Calculated properties

According to r2SCAN+U, monoclinic Sr2CaMnO6 (Pm, no. 6) has a 3d orbital population per Mn atom (occupied states) of 4.8, a normalized first moment of the occupied Mn 3d projected density of states about EF of -3.49 eV, a 2p orbital population per O atom (occupied states) of 5.0 and a normalized first moment of the occupied O 2p projected density of states about EF of -2.06 eV.
According to r2SCAN, monoclinic La4Ge5Si2 (P2/m, no. 10) has a 5d orbital population per La atom (occupied states) of 2.2, a normalized first moment of the occupied La 5d projected density of states about EF of -2.44 eV, a 4f orbital population per La atom (occupied states) of 0.2, a normalized first moment of the occupied La 4f projected density of states about EF of -1.63 eV, a 4s orbital population per Ge atom (occupied states) of 1.4 and a normalized first moment of the occupied Ge 4s projected density of states about EF of -8.37 eV.
At the r2SCAN level, tetragonal Gd5Ga3 (P4/ncc, no. 130) shows a 5d orbital population per Gd atom (occupied states) of 2.0, a normalized first moment of the occupied Gd 5d projected density of states about EF of -1.47 eV, a 4f orbital population per Gd atom (occupied states) of 7.0, a normalized first moment of the occupied Gd 4f projected density of states about EF of -5.45 eV, a 4s orbital population per Ga atom (occupied states) of 1.1 and a normalized first moment of the occupied Ga 4s projected density of states about EF of -6.06 eV.
At the r2SCAN+U level, rhombohedral Mn4CrF10 (R-3m, no. 166) shows a 3d orbital population per Mn atom (occupied states) of 5.1, an occupied Mn 3d band center relative to the valence band maximum of -4.18 eV, a 3d orbital population per Cr atom (occupied states) of 4.3, an occupied Cr 3d band center relative to the valence band maximum of -1.58 eV, a 2p orbital population per F atom (occupied states) of 5.7 and an occupied F 2p band center relative to the valence band maximum of -6.59 eV.